First-principles data

r2SCAN predicts that CaAl₂ (space group P6₃/mmc) has a calcium 3d density of states at the Fermi energy per eV per calcium atom of 0.17 and an aluminum 3p density of states at the Fermi energy per eV per aluminum atom of 0.096. r2SCAN+rVV10 predicts that Zr₅Se₈ (space group Cm) has a zirconium 4d density of states at the Fermi energy per eV per zirconium atom of 0.89 and a selenium 4p density of states at the Fermi energy per eV per selenium atom of 0.13. r2SCAN predicts that Ta₃Mn₂Rh (space group P4/mmm) has a tantalum 5d density of states at the Fermi energy per eV per tantalum atom of 0.57, a manganese 3d density of states at the Fermi energy per eV per manganese atom of 0.40 and a rhodium 4d density of states at the Fermi energy per eV per rhodium atom of 0.61. r2SCAN+rVV10 predicts that Y₆Sb₃AsS₂ (space group C2/m) has an yttrium 4d density of states at the Fermi energy per eV per yttrium atom of 0.46, an antimony 5s density of states at the Fermi energy per eV per antimony atom of 0.003, an antimony 5p density of states at the Fermi energy per eV per antimony atom of 0.11, an arsenic 4s density of states at the Fermi energy per eV per arsenic atom of 0.005, an arsenic 4p density of states at the Fermi energy per eV per arsenic atom of 0.076 and a sulfur 3p density of states at the Fermi energy per eV per sulfur atom of 0.050.